First-principles data

a rhombohedral Al2O3(0001)/tetragonal SnO2(100) junction was studied in r2SCAN+rVV10, where its work of separation equals 0.78 J/m^2, its d_min (film–substrate) equals 1.87 Å and its interface dipole barrier equals -0.32 eV.
Within HSE06 + spin-orbit coupling, TiNb3O6 [R-3, #148] is found to have a Sa (undoped, 900 K) of 312 uV/K and a Seebeck tensor component Scc at 900 K without doping of -599 uV/K.
Fe3PtAl4 [Pmmm, #47] was studied in DFT (r2SCAN), where its dNN(Fe–Al) equals 2.56 Å and its dNN(Pt–Al) equals 2.60 Å.
Ca3SnF2 [Cmcm] was studied in r2SCAN + spin-orbit coupling (remark: The undoped crystal's own electrons and holes change the coefficient by 10 μV/K or more up to 10¹⁸ per cm³ at 900 K, and the second set's often at heavier doping and lower temperature too. Those values hang on the gap, and on giving electrons and holes the same relaxation time. r2SCAN usually makes a gap too narrow. HSE06 gives these bands a gap of 1.39 eV), where its S_undoped(600 K) equals -597 uV/K and its S_undoped(900 K) equals -451 uV/K.